First-principles data

a-Ta0.54Lu0.35Al0.11O2.04 by r2SCAN+rVV10 (remark: a learned potential made the glass) -> Cahill minimum lattice thermal conductivity at 300 K 0.84 W/(m·K), high-temperature k_min from the Cahill model 0.91 W/(m·K), longitudinal sound velocity 4.38 km s⁻¹, v_T 2.34 km s⁻¹
Sr2MgH6 (space group P-3m1) by TASK -> calculated smallest direct gap 4.980 eV
AgSbF8 (space group P-1) by optB86b-vdW -> volume per atom 14.2 A^3/atom
CsK2 (space group P63/mmc), (10-10) face, top layer Cs2K, then 2 K by r2SCAN -> azimuthally averaged tensile surface stress 0.0 N/m
La2Mg16Sn (space group R3m) by r2SCAN -> N(E_F) with SOC 0.31 per eV per atom
Ag2BeSiS4 (space group I-4), Si-on-S antisite (Si_S) by r2SCAN with HSE06 band edges (remark: further charges may be stable) -> PL band width W(300 K) for hole capture by the -1 state 0.28 eV
Gd2Mn2O7 (space group C2/m) by r2SCAN (remark: doubtful: it includes the strain energy of another functional's geometry) -> formation enthalpy -2.64 eV/atom
Hf2Zr (space group I4/mmm) by r2SCAN -> number of electrons outside the atoms per formula unit 0.07